(110) L21 YPd₂In surface, top layer YPd₂In, then YPd₂In; r2SCAN; perpendicular relaxation of the outermost yttrium atoms away from the slab's central plane 0.08 Å; perpendicular relaxation of the outermost palladium atoms away from the slab's central plane -0.17 Å; perpendicular relaxation of the outermost indium atoms away from the slab's central plane 0.01 Å
orthorhombic LaYCo (Immm), at 8 GPa; PBEsol; V/N 21.5 Å3/atom
trigonal Cs₃SrMn₂Br₉ (P3̄m1); r²SCAN+U+rVV10; formation energy per atom -1.83 eV per atom
trigonal ScAgS₂ (P3m1); MS-PBEl; V/N 21.3 Å3/atom
monoclinic Tl₂PmSmSe₄ (P2/m); r²SCAN+rVV10 shifted to the HSE06 gap; refractive index along the b axis at 589 nm 2.98; refractive index along the a axis at 589 nm 2.98; refractive index along c* at a wavelength of 589 nm 3.05
monoclinic Ti₃SnO₈ (Pm); B3LYP; V/N 12.3 Å3/atom
CrVS3 (P21/m); r2SCAN; formation energy per atom -1.13 eV per atom
monoclinic K₂Ag(CO₃)₂ (C2/m); r²SCAN shifted to the HSE06 gap; E_onset (direct absorption, α = 10/μm) 1.88 eV; ideal solar cell efficiency for a 0.5 μm thick absorber with direct absorption only 24.6 %
rhombohedral KAg₂PCl₆ (R3), +3% biaxial strain in the (0001) plane, other dimensions held; WC; effective mass of electrons 1.17 m_0
NaPu4Cl10 (I4/m); r²SCAN+U; magnitude of the Pu spin magnetic moment with spin-orbit coupling 5.24 μB; total spin mag. moment incl. SO coupling 22.49 μB per formula unit
NbNi6Sn (P4/mmm); PBEsol; bulk modulus B0 208 GPa
monoclinic Ba₂CoInO₅ (P2₁); r²SCAN+U; modulus of rigidity (G) 33.2 GPa; Young's modulus (Y) 87.2 GPa; Poisson's ratio 0.31; calculated density 6.18 g/cm^3; bulk modulus (K) 75.8 GPa; universal anisotropy index A^U 1.8
monoclinic MgHfSiO₅ (Cc), at 8 GPa; PBEsol; V/N 11.4 Å3/atom
monoclinic CuCdGaS₃ (Cm), +3% biaxial strain in the (001) plane; PBE0; calculated lowest direct bandgap 2.025 eV
(331) full-Heusler Co₂ZrSn surface; r2SCAN; surface energy σ 2.16 J/m2
hexagonal Ba₃Ir(CN)₃ (P6₃/m); r²SCAN with spin–orbit coupling (remark: The undoped crystal's own electrons and holes change the coefficient by 10 μV/K or more up to 10¹⁸ per cm³ at 600 K and up to 10¹⁹ at 900 K, and the second set's often at heavier doping and lower temperature too. Those values, of which some even have their sign reversed, hang on the gap, and on giving electrons and holes the same relaxation time. r2SCAN usually makes a gap too narrow. HSE06 gives these bands a gap of 1.15 eV); intrinsic a-axis thermopower at 600 K -516 uV/K; intrinsic a-axis thermopower at 900 K -392 uV/K; intrinsic c-axis thermopower at 600 K 299 uV/K; intrinsic c-axis thermopower at 900 K 227 uV/K